Computed values

## RbYCr2O6 (space group P4/mmm, tetragonal)
DFT-PBE results
remark: another spin order may be lower
total magnetic moment: 4.0 μB per formula unit

## BaSrZnWO6 (space group F-43m, cubic)
DFT-r2SCAN results
total magnetic moment: 0.00 μB per formula unit